First-principles data

With DFT (r2SCAN), we obtain for holmium orthoaluminate (Pnma) an aluminum electric field gradient (Vzz) of 0.42 ×10²¹ V/m², an Al-site field-gradient asymmetry parameter of 0.46, an Al quadrupolar coupling magnitude of 1.47 MHz and a frequency of the uppermost Al NQR line of 0.425 MHz.
Calculations on YbRu2Al10 (Cmcm) with DFT (r2SCAN) yield an unscreened Drude plasma frequency ħω_p of 2.28 eV, a lowest unscreened intraband plasma energy over electric-field directions of 2.00 eV, a lowest plasmon frequency of 17.31 eV, a solar absorptance at zero transmittance of 44 %, a light transmittance τv of a 10 nm layer of 14 % and a spectral width of the hyperbolic regime of 0.00 eV.
Calculations on a (102)-oriented Ag6CaGe2 surface (P4/mmm) with r2SCAN+rVV10 yield a surface energy of 1.1 J m-2.
With DFT (r2SCAN), we obtain for LuPtSn (P-62m) an interband contribution to ε2 at 3 eV of 16 and an interband contribution to ε2 at 5 eV of 8.4.
With PBEsol+U, we obtain for the Bi_Se defect (site 1 of 3) in CuLa3Se7Sn (P63) (1 of 14 replaced) a calculated width of the largest electronic gap close to EF of 0.909 eV and a calculated energy gap between occupied and unoccupied states of 0.000 eV.
Calculations on CsN9Sr (C2/c) with DFT (r2SCAN) yield a phonon cutoff frequency of 2240 cm⁻¹, a highest Γ-point LO phonon wavenumber of 2239 cm⁻¹, an arithmetic mean of the phonon frequencies of 530 cm⁻¹, a Debye temperature from the mean phonon frequency of 1018 K, a largest gap in the phonon spectrum of 724 cm⁻¹ and a zero-point energy of 98.6 meV atom⁻¹.
Calculations on Cd2SeTe (I-42d) with r2SCAN+rVV10 yield an average frequency weighted by the Cd partial VDOS of 97 cm⁻¹, an average frequency weighted by the Te partial VDOS of 109 cm⁻¹ and an average frequency weighted by the Se partial VDOS of 146 cm⁻¹.
Calculations on La2Ni (C2/m) with DFT (r2SCAN) yield an average volume per atom of 28 A^3/atom.
With DFT (r2SCAN), we obtain for Fe5Hf6Ir (Cmmm) an average Bader volume of Hf of 13.7 Å³, an average Bader volume of Fe of 16.9 Å³ and an average Bader volume of Ir of 23.8 Å³.
Calculations on the O_As defect in trisodium arsenide (P63/mmc) with DD-RSH-CAM yield a transition level ε(+/0) measured from the VBM of 1.07 eV and a transition level ε(+/0) measured down from the CBM of 0.00 eV.
With DFT (r2SCAN), we obtain for CuGeSe7Y3 (P63) a mean energy of the longitudinal polar phonons of 25 meV.
With DFT (r2SCAN), we obtain for the Al_Ge defect in Ag2GeIn2Se6 (Cc) (1 of 4 replaced) a ΔE_sub of -0.9 eV.
With r2SCAN+U, we obtain for UVO5 (Pbcm) a vibrational Helmholtz energy A_vib at 50 K of 66 meV atom⁻¹, a vibrational Helmholtz energy A_vib at 100 K of 64 meV atom⁻¹, a vibrational Helmholtz energy A_vib at 200 K of 55 meV atom⁻¹, a vibrational Helmholtz energy A_vib at 298 K of 37 meV atom⁻¹, a vibrational Helmholtz energy A_vib at 600 K of -52 meV atom⁻¹ and a vibrational Helmholtz energy A_vib at 1000 K of -226 meV atom⁻¹.
With DFT (r2SCAN), we obtain for CoSiZr4 (P4/mcc) an ε1 at 633 nm of -2.2 and an imaginary part of the dielectric constant at a wavelength of 633 nm of 23.
With DFT (r2SCAN), we obtain for YZr2Rh4Zn (R-3m) (on the lattice of ScZr2Rh4Zn) a nearest-neighbor distance averaged over all atoms of 2.661 Å and an average Y-site bond length (8 nearest neighbors) of 2.787 Å.
Calculations on CsRb2TiCl6 (Pmmn) with r2SCAN+U+rVV10 yield an average volume per atom of 35 A^3/atom.